PBEsol+D3 predicts that CaPbF₆ (calcium hexafluoroplumbate(IV)) [R3̄] (remark: doubtful: it relaxed to a cell whose proportions differ from the given one's by over 8%) has a cell volume (hexagonal axes) of 368.5 Å³ and a number of atoms in the cell of 24.

DFT (PBE) gives GaVO₄ (gallium orthovanadate) [Pmc2₁] a conventional cell volume of 137.6 Å³ and a number of formula units Z of 2.

PET-MAD-S 1.6 (machine-learned potential) predicts that CsTlAg2Br3Cl [P1] has a volume of the unit cell of 278.0 Å³, a number of formula units Z of 1 and a volume per atom of 34.75 Å³.

r2SCAN meta-GGA predicts that Tm₅Re₂O₁₂ [C2/m] has a unit cell volume of 476.1 Å³, a number of formula units Z of 2 and a volume per atom of 12.53 Å³.

r2SCAN+rVV10 gives Na₂Ga₂SnS₆ [Fdd2] a unit cell volume of 2144 Å³ and a number of formula units Z of 8.

r2SCAN meta-GGA gives CaGe₂ (calcium digermanide) [P6₃mc] a volume of the unit cell (6 atoms) of 140.7 Å³.

DFT (PBEsol) gives Hg₃Pb₂S₂Te₃ [Cm] a conventional cell volume (Z = 2) of 632.3 Å³.

rVV10 predicts that NbTiMoS₆ [P3m1] has a cell volume V of 173.4 Å³ and a number of atoms in the cell of 9.

DFT (PBEsol) gives TmFe₄Si₂ [P4₂/mnm] a conventional cell volume (Z = 2) of 178.1 Å³.

r2SCAN meta-GGA gives AlRuO₃ [P2/c] a conventional cell volume (20 atoms) of 191.2 Å³.

DFT-LDA gives CaGeTe₂ [R3̄m] a unit cell volume (hexagonal axes, Z = 3) of 333.5 Å³.

DFT (PBE) predicts that Pb₂ScTaO₆ (lead scandium tantalum oxide) [P4/mmm] has a cell volume of 137.2 Å³ and a number of formula units Z of 1.

PET-OMat-S (machine-learned potential) predicts that CaMg₅P₄ [P3̄m1] has a volume of the unit cell (Z = 1) of 207.0 Å³.

r2SCAN meta-GGA gives Ca₄IrPd [C2/c] a unit-cell volume (Z = 4) of 654.2 Å³.

DFT (PBEsol) gives TiNbCo₆ [P6̄m2] a unit cell volume of 90.05 Å³, a number of atoms in the cell of 8 and a volume per atom of 11.26 Å³.

HISS predicts that Ag₄Pb₂S₂Te₃Se [P1] has a unit cell volume of 361.7 Å³ and a number of atoms in the cell of 12.

r2SCAN meta-GGA predicts that KLuMg₆S₈ [R3̄m] has a unit cell volume (hexagonal axes, 48 atoms) of 1118 Å³ and a volume per atom of 23.30 Å³.

r2SCAN meta-GGA predicts that TiNi₅ [Cmmm] has a cell volume of 132.8 Å³, a number of formula units Z of 2 and a volume per atom of 11.07 Å³.

r2SCAN+D3(BJ) predicts that rock-salt NaF [Fm-3m] has a volume of the conventional unit cell (Z = 4) of 96.03 Å³.

r2SCAN meta-GGA gives MoPt2-type VPt2 [Immm] a cell volume of 87.30 Å³ and a number of formula units Z of 2.

DFT (PBEsol) predicts that Nb4N5 [I4/m] has a unit cell volume (18 atoms) of 198.6 Å³ and a volume per atom of 11.03 Å³.

DFT (PBEsol) gives BaCdS₂ [R3̄m] a cell volume (hexagonal axes) of 450.8 Å³ and a number of atoms in the cell of 12.

r2SCAN+rVV10 predicts that Rb₂MnZr₂Se₆ [C2/m] has a conventional cell volume of 634.3 Å³ and a number of atoms in the cell of 22.

DFT (PBEsol) predicts that Cr4Fe5Ge2 [R-3m] has a unit-cell volume (hexagonal axes) of 363.7 Å³ and a number of atoms in the cell of 33.